Calculated properties

Within r²SCAN+U+rVV10, Br6Cu2MnTl2 [No. 12] is found to have an average Tl Bader charge of 0.71 e, an average Cu Bader charge of 0.50 e, an average Mn Bader charge of 1.35 e and an average Br Bader charge of -0.63 e.
Within DFT-r2SCAN, Ag2LaSi2 [No. 139] is found to have an average La Bader charge of 1.56 e, an average Ag Bader charge of -0.35 e and an average Si Bader charge of -0.43 e.
GdLi3Sb2 [No. 164] was studied in DFT-r2SCAN, where its average Li Bader charge equals 0.86 e, its average Gd Bader charge equals 1.63 e and its average Sb Bader charge equals -2.11 e.
Within r²SCAN+rVV10, C2H4N4 [No. 9] is found to have an average C Bader charge of 0.53 e, an average H Bader charge of 0.20 e and an average N Bader charge of -0.47 e.
CdK2Rb2Sb2 [No. 166] was studied in r²SCAN+rVV10, where its average Rb Bader charge equals 0.73 e, its average K Bader charge equals 0.76 e, its average Cd Bader charge equals -0.19 e and its average Sb Bader charge equals -1.40 e.
AgBaCa2 [No. 71] was studied in DFT-r2SCAN, where its average Ba Bader charge equals 0.90 e, its average Ca Bader charge equals 0.56 e and its average Ag Bader charge equals -2.02 e.
Within DFT-r2SCAN, AlCoSc [No. 62] is found to have an average Sc Bader charge of 1.49 e, an average Co Bader charge of -2.58 e and an average Al Bader charge of 1.08 e.
CoHf6Zn5 [No. 71] was studied in DFT-r2SCAN, where its average Hf Bader charge equals 1.13 e, its average Co Bader charge equals -1.29 e and its average Zn Bader charge equals -1.09 e.
Within DFT-r2SCAN, chalcopyrite-type LiN2P is found to have an average Li Bader charge of 0.89 e, an average P Bader charge of 3.61 e and an average N Bader charge of -2.25 e.
Within DFT-r2SCAN, Ba2Ge6Sr [No. 71] is found to have an average Ba Bader charge of 1.33 e, an average Sr Bader charge of 1.38 e and an average Ge Bader charge of -0.67 e.
As2Co6MgP2 [No. 38] was studied in DFT-r2SCAN, where its average Mg Bader charge equals 1.67 e, its average Co Bader charge equals 0.10 e, its average As Bader charge equals -0.48 e and its average P Bader charge equals -0.66 e.
Within DFT-r2SCAN, Pd2Sc3 [No. 123] is found to have an average Sc Bader charge of 1.21 e and an average Pd Bader charge of -1.72 e.